triclinic WRh (P-1) | PBEsol+DMFT | γel: 3.508 mJ/(mol K²)
rhombohedral K3Pu3SbSe8 (R-3m) | r²SCAN+rVV10 | ΔE_hull: 18 meV/atom | E_coh: 4.06 eV per atom | N(EF): 0.68 per eV per atom | γ_bare: 24.0 mJ/(mol K²) | ρ: 5.70 g/cm^3 | formation energy with SOC: -1.503 eV per atom
rhombohedral Ca2PI (R-3m) | PET-OMAD-S (machine-learned potential) | S at 298.15 K: 147.68 J/(mol K)
tetragonal Ca5AgGa4 (P4/mmm) | r2SCAN meta-GGA | ΔE_hull: 49 meV/atom | E_coh: 2.90 eV per atom | N(EF): 0.45 per eV per atom | γ_bare: 10.6 mJ/(mol K²) | ρ: 3.99 g/cm^3
rhombohedral Bi6WO12 (R-3) | r²SCAN+rVV10 | V(300 K): 15.31 Å³ per atom | theoretical density at a temperature of 300 K: 9.30 g/cm^3 | static-lattice bulk modulus: 81 GPa | bulk modulus B at 0 K: 80 GPa | bulk modulus B at 300 K: 75 GPa | heat capacity Cp at 300 K: 401 J/(mol K)
cubic RbMgBO3 (P213) | r2SCAN meta-GGA | entropy of lattice vibrations at 50 K: 10.8 J/(mol K) | entropy of lattice vibrations at 100 K: 36.0 J/(mol K) | entropy of lattice vibrations at 200 K: 84.0 J/(mol K) | entropy of lattice vibrations at 298 K: 121.8 J/(mol K) | entropy of lattice vibrations at 600 K: 204.6 J/(mol K) | entropy of lattice vibrations at 1000 K: 274.2 J/(mol K)
monoclinic BaAgBiS3 (P21/m) | r²SCAN+rVV10 | entropy of lattice vibrations at 50 K: 41.4 J/(mol K) | entropy of lattice vibrations at 100 K: 100.2 J/(mol K) | entropy of lattice vibrations at 200 K: 185.4 J/(mol K) | entropy of lattice vibrations at 298 K: 241.2 J/(mol K) | entropy of lattice vibrations at 600 K: 343.2 J/(mol K) | entropy of lattice vibrations at 1000 K: 418.8 J/(mol K)
NbVC (P21/m) | PBEsol+DMFT | γel: 4.227 mJ/(mol K²)
rhombohedral HgCdSeS (R3m) | r²SCAN+rVV10 | molar heat capacity at constant volume at 50 K: 44.4 J/(mol K) | molar heat capacity at constant volume at 100 K: 70.4 J/(mol K) | molar heat capacity at constant volume at 200 K: 89.6 J/(mol K) | molar heat capacity at constant volume at 298 K: 94.8 J/(mol K) | molar heat capacity at constant volume at 600 K: 98.4 J/(mol K) | molar heat capacity at constant volume at 1000 K: 99.2 J/(mol K)
orthorhombic BaCaPd10 (Pmmm) | r2SCAN meta-GGA | ΔE_hull: 8 meV/atom | E_coh: 4.12 eV per atom | N(EF): 0.90 per eV per atom | γ_bare: 25.4 mJ/(mol K²) | ρ: 9.23 g/cm^3
hexagonal Cr5N6 (P63/mcm) | r2SCAN meta-GGA | ΔE_hull: 211 meV/atom | E_coh: 4.77 eV per atom | N(EF): 0.01 per eV per atom | γ_bare: 0.2 mJ/(mol K²) | ρ: 5.96 g/cm^3
Ti9Ta3Sn3C8As3 (Pm) | a learned potential, harmonic, at constant volume, without any electrons' part, on a structure that the potential relaxed and DFT didn't | constant-volume heat capacity CV at 298 K (MLIP, harmonic approximation): 510 J/(mol K)
amorphous Fe73B15Ta12 | r2SCAN meta-GGA (remark: a learned potential made the glass) | S_vib at T = 300 K: 3.31 k_B per atom | E_ZPE: 43.9 meV/atom
tetragonal Pd4Pt4Al (I4/mmm) | r2SCAN meta-GGA | ΔE_hull: 4 meV/atom | E_coh: 5.09 eV per atom | N(EF): 1.01 per eV per atom | γ_bare: 21.33 mJ/(mol K²) | ρ: 15.36 g/cm^3 | formation energy with SOC: -0.337 eV per atom
orthorhombic Sr3InP3 (Pnma) | r²SCAN+rVV10 | molar heat capacity at constant volume at 50 K: 56.0 J/(mol K) | molar heat capacity at constant volume at 100 K: 113.4 J/(mol K) | molar heat capacity at constant volume at 200 K: 153.3 J/(mol K) | molar heat capacity at constant volume at 298 K: 164.5 J/(mol K) | molar heat capacity at constant volume at 600 K: 172.2 J/(mol K) | molar heat capacity at constant volume at 1000 K: 173.6 J/(mol K)
orthorhombic Pt2CuB (Cmcm) | r2SCAN meta-GGA | ΔE_hull: 0.0 meV/atom | E_coh: 5.62 eV per atom | N(EF): 0.25 per eV per atom | γ_bare: 2.36 mJ/(mol K²) | ρ: 15.55 g/cm^3 | formation energy with SOC: -0.233 eV per atom